## HgC4N2H4Cl2 (#12), hole carriers
HSE06 with spin–orbit coupling results
(PF/τ)_max (300 K): 18 ×10¹⁰ W/(m K² s)
(PF/τ)_max (600 K): 42 ×10¹⁰ W/(m K² s)
(PF/τ)_max (900 K): 56 ×10¹⁰ W/(m K² s)

## SrSnSiS4 (P21/m), holes
r2SCAN with spin–orbit coupling results
(PF/τ)_max (300 K): 11 ×10¹⁰ W/(m K² s)
(PF/τ)_max (600 K): 22 ×10¹⁰ W/(m K² s)
(PF/τ)_max (900 K): 27 ×10¹⁰ W/(m K² s)

## AgHoTe2 (#113), hole carriers
r2SCAN with spin–orbit coupling results
remark: The undoped crystal's own electrons and holes change the coefficient by 10 μV/K or more up to 10¹⁸ per cm³ at 900 K, and the second set's often at heavier doping and lower temperature too. Those values hang on the gap, and on giving electrons and holes the same relaxation time. r2SCAN usually makes a gap too narrow. In the DFT code and without spin-orbit coupling, HSE06 gives these bands a gap of 1.42 eV
highest power factor normalised by the relaxation time at 300 K with a Seebeck coefficient of magnitude no less than 100 microvolts per K: 5.7 ×10¹⁰ W/(m K² s)
highest power factor normalised by the relaxation time at 600 K with a Seebeck coefficient of magnitude no less than 100 microvolts per K: 21 ×10¹⁰ W/(m K² s)

## LiMgAs (F-43m), holes
r2SCAN with spin–orbit coupling results
highest power factor normalised by the relaxation time at 300 K with a Seebeck coefficient of magnitude no less than 100 microvolts per K: 11 ×10¹⁰ W/(m K² s)

## BiGaSe3 (Ama2), electrons
HSE06 with spin–orbit coupling results
highest power factor normalised by the relaxation time at 300 K with a Seebeck coefficient of magnitude no less than 100 microvolts per K: 2.9 ×10¹⁰ W/(m K² s)

## CdBaPF (#129), conduction electrons
r2SCAN with spin–orbit coupling results
(PF/τ)_max (300 K): 3.5 ×10¹⁰ W/(m K² s)
(PF/τ)_max (600 K): 9.3 ×10¹⁰ W/(m K² s)
(PF/τ)_max (900 K): 15 ×10¹⁰ W/(m K² s)

## BiCd2O2(AsO4) (Cmc21), holes
r2SCAN with spin–orbit coupling results
remark: The holes are so heavy that they may hop rather than move in bands, which the calculation assumes
(PF/τ)_max (300 K): 18 ×10¹⁰ W/(m K² s)
(PF/τ)_max (600 K): 28 ×10¹⁰ W/(m K² s)
(PF/τ)_max (900 K): 32 ×10¹⁰ W/(m K² s)

## Ga2SrAs2 (#10), hole carriers
r2SCAN with spin–orbit coupling results
remark: The undoped crystal's own electrons and holes change the coefficient by 10 μV/K or more up to 10¹⁹ per cm³ at 900 K, and the second set's often at heavier doping and lower temperature too. Those values hang on the gap, and on giving electrons and holes the same relaxation time. r2SCAN usually makes a gap too narrow. HSE06 gives these bands a gap of 0.83 eV
(PF/τ)_max (300 K): 4.1 ×10¹⁰ W/(m K² s)
(PF/τ)_max (600 K): 9.0 ×10¹⁰ W/(m K² s)
(PF/τ)_max (900 K): 13 ×10¹⁰ W/(m K² s)

## SnAu2BaS4 (#20), hole carriers
HSE06 with spin–orbit coupling results
(PF/τ)_max (300 K): 3.0 ×10¹⁰ W/(m K² s)
(PF/τ)_max (600 K): 7.8 ×10¹⁰ W/(m K² s)
(PF/τ)_max (900 K): 13 ×10¹⁰ W/(m K² s)

## Ca2SnO2S2 (C2/m), electrons
HSE06 with spin–orbit coupling results
(PF/τ)_max (300 K): 13 ×10¹⁰ W/(m K² s)
(PF/τ)_max (600 K): 26 ×10¹⁰ W/(m K² s)
(PF/τ)_max (900 K): 39 ×10¹⁰ W/(m K² s)

## VInO4-I, conduction electrons
r2SCAN with spin–orbit coupling results
(PF/τ)_max (300 K): 8.6 ×10¹⁰ W/(m K² s)
(PF/τ)_max (600 K): 9.8 ×10¹⁰ W/(m K² s)
(PF/τ)_max (900 K): 9.5 ×10¹⁰ W/(m K² s)

## Mg6GeO8 (Fm-3m), electrons
r2SCAN with spin–orbit coupling results
(PF/τ)_max (300 K): 2.5 ×10¹⁰ W/(m K² s)
(PF/τ)_max (600 K): 7.1 ×10¹⁰ W/(m K² s)
(PF/τ)_max (900 K): 13 ×10¹⁰ W/(m K² s)